Calculated properties

At the r2SCAN shifted to the HSE06 gap level, tetragonal YAuSe2 [P-42_1m, no. 113] shows a calculated onset above band gap of 0.11 eV, an onset of direct absorption at 10 per μm of 2.56 eV, a direct absorption at 589 nm of 5.2 per μm and an efficiency of an ideal solar cell 0.5 μm thick by direct absorption of 28.3 %.
At the r2SCAN shifted to the HSE06 gap level, Ca2ScPaN4 [P2/m] shows a calculated onset above band gap of 0.27 eV, an onset of direct absorption at 10 per μm of 2.94 eV, a direct absorption at 589 nm of 0.00 per μm and an efficiency of an ideal solar cell 0.5 μm thick by direct absorption of 13.9 %.
At the r2SCAN shifted to the HSE06 gap level, orthorhombic CaLaCuS3 [Pnma, no. 62] shows a calculated onset above band gap of 0.29 eV, an onset of direct absorption at 10 per μm of 3.36 eV, a direct absorption at 589 nm of 0.26 per μm and an efficiency of an ideal solar cell 0.5 μm thick by direct absorption of 16.5 %.
At the r2SCAN+rVV10 shifted to the HSE06 gap level, TlRuCl6 [R-3m] shows a calculated onset above band gap of 0.16 eV, an onset of direct absorption at 10 per μm of 1.71 eV, a direct absorption at 589 nm of 37 per μm and an efficiency of an ideal solar cell 0.5 μm thick by direct absorption of 26.3 %.